Simulation summary

We ran r2SCAN on La2Zn2Si (C2/m) and found that its interband contribution to ε2 at 0.5 eV is 58, its interband contribution to ε2 at 0.75 eV is 37, its interband contribution to ε2 at 1 eV is 27, its interband contribution to ε2 at 1.25 eV is 20, its interband contribution to ε2 at 1.5 eV is 18 and its interband contribution to ε2 at 2 eV is 18.
We ran r2SCAN on CaYAuSe3 (P21/m) and found that its reflectance at a wavelength of 450 nm is 31 %, its reflectance at a wavelength of 550 nm is 28 %, its reflectance at a wavelength of 633 nm is 26 % and its reflectance at a wavelength of 650 nm is 26 %.
When RbDyO2 (R-3m) is calculated with r2SCAN, the size of the O NMR quadrupolar coupling CQ is 0.137 MHz and the maximum oxygen nuclear quadrupole resonance (NQR) frequency is 0.041 MHz.
We ran HSE06+D3(BJ) on a sheet of Co2AsTe2 (P63/mmc) (4 layers) and found that its calculated E_gap is 0.00 eV.
We ran a dielectric-dependent hybrid + spin-orbit coupling on the NaNb0.5Ta0.5O3–KNbO3 heterointerface, coherently strained to (001)-oriented NaNb0.5Ta0.5O3 and found that its valence band offset (NaNb0.5Ta0.5O3 relative to KNbO3) is -0.171 eV, its calculated band gap of NaNb0.5Ta0.5O3 is 3.959 eV and its calculated band gap of KNbO3 is 2.997 eV.
We ran Stillinger-Weber (force field) on CdZn2HgSeTe3 (Cm) ((001) biaxial strain, ε = +2%) and found that its lowest optical phonon frequency at Γ (imaginary shown as negative) is 67.67 cm-1.
We ran HSEsol on LiCu2VS3Se (Cm) and found that its calculated E_gap is 1.85 eV.
When Sr4Au6GaSi (Fmm2) is calculated with AM05 (remark: doubtful: it includes the strain energy of another functional's geometry), the ΔHf is -0.63 eV/atom.